MgLaAgSi2 [I-4m2, No. 119] by DFT-HSE06 -> volume per atom 20.4 Å^3/atom
SrTiO3(110) deposited on TiS3(10-1) by r²SCAN+rVV10 -> work of separation 0.624 J/m2, d_min (film–substrate) 2.07 Å, dipole potential step across the interface -0.351 eV
amorphous C:H (41 at.% H, 1.643 g/cm3) by r²SCAN+rVV10 (remark: a learned potential made the glass) -> Cahill minimum lattice thermal conductivity at room temperature 1.7 W m-1 K-1, high-T Cahill-Watson-Pohl minimum thermal conductivity 2.5 W m-1 K-1, vL 8.21 km/s, shear sound velocity 4.58 km/s
HfTaCr [Imma, No. 74] by DFT-r2SCAN -> Re(ε) at 633 nm -0.86, imaginary part of the dielectric constant at a wavelength of 633 nm 31
SrPd12Si6 [R-3m, No. 166] by DFT-r2SCAN -> interband contribution to ε2 at 0.5 eV 57, interband contribution to ε2 at 0.75 eV 45, interband contribution to ε2 at 1 eV 34, interband contribution to ε2 at 1.25 eV 24, interband contribution to ε2 at 1.5 eV 23, interband contribution to ε2 at 2 eV 16
C12H11ClO [Cc, No. 9] by r²SCAN+rVV10 -> valence-band separation Ev1 − Ev2 0.29 eV
Ra2MgRuO6 [Fm-3m, No. 225] by DFT-r2SCAN -> magnitude of the Ru spin magnetic moment with spin-orbit coupling 1.04 Bohr magnetons
ScIrRhSi2 [I-4m2, No. 119] by AM05 -> DOS near EF (about ±0.2 eV) 0.388 states/eV per atom